DFT results

HSE06 predicts that As3Ba3In2P (C2, #5) (at p = 1 GPa) has a maximum distance from In to its first-shell neighbors of 2.720 Å and a volume change of -2.358 %.
r2SCAN predicts that KO6TaW (Ima2, #46) has an electric field gradient Vzz at K of 2.17 ×10²¹ V/m², a η of the EFG at K of 0.16, an absolute value of the nuclear quadrupole coupling constant of potassium of 3.16 MHz, a highest NQR transition frequency for K of 1.59 MHz, an electric field gradient Vzz at Ta of -9.84 ×10²¹ V/m² and a η of the EFG at Ta of 0.53.
r2SCAN+rVV10 predicts that P6/mmm CoSn(0001) on F-43m YNiSb(110) (remark: this method failed a lab check: work of separation) has a work of separation W_sep of 2.46 J/m^2.
r2SCAN+rVV10 gives (C4H4N2)(C6H2O4Cl2) (P-1) an electron effective mass me* at 5° from a of 3.4 m_0, an electron effective mass along an axis tilted 23 degrees from [01−1] of 13 m_0 and an electron effective mass along an axis tilted 14 degrees from [1−1−1] of 21 m_0.
r2SCAN predicts that InMgSc3 (Cmcm, #63) has an absolute value of the nuclear quadrupole coupling constant of indium of 17.8 MHz and a highest NQR transition frequency for In of 2.96 MHz.
r2SCAN predicts that GaRhU (P-62m, #189) has an electric field gradient Vzz at Ga of -5.24 ×10²¹ V/m², a η of the EFG at Ga of 0.08, an absolute value of the nuclear quadrupole coupling constant of gallium of 21.7 MHz and a highest NQR transition frequency for Ga of 10.8 MHz.
r2SCAN predicts that Pb3SnSeSTe2 (Cm) has a calculated electronic band gap of 0.8 eV.
r2SCAN+rVV10 predicts that CuGdSrTe3 (Cmcm, #63) has a conduction-band effective mass of 0.58 m_0.
r2SCAN gives InPd2 (Pnma, #62) a 4d orbital population per Pd atom (occupied states) of 9.4, an occupied Pd 4d band centre relative to EF of -2.81 eV, a 5s orbital population per In atom (occupied states) of 1.1, an occupied In 5s band centre relative to EF of -6.20 eV, a 5p orbital population per In atom (occupied states) of 1.9 and an occupied In 5p band centre relative to EF of -3.63 eV.
DD-RSH-CAM gives As vacancy in LaAs2 (P21/c) (site 4e at 0.46 0.15 0.67) (remark: further charges may be stable) a (1+/0) level relative to the valence band maximum of 0.24 eV and a (1+/0) level's depth below the conduction band minimum of 0.01 eV.
r2SCAN+rVV10 gives Ca(NH3)2Cl2 (Imma) an electric field gradient Vzz at Ca of -3.61 ×10²¹ V/m², a η of the EFG at Ca of 0.25, an absolute value of the nuclear quadrupole coupling constant of calcium of 3.56 MHz, a highest NQR transition frequency for Ca of 0.758 MHz, an electric field gradient Vzz at N of -7.06 ×10²¹ V/m² and a η of the EFG at N of 0.00.
OFR2 gives B2 AuZn (Pm-3m, #221) a DOS within ~0.2 eV of EF of 0.232 states/eV per atom and a mean Fermi velocity ⟨vF⟩ of 15.28 10⁵ m/s.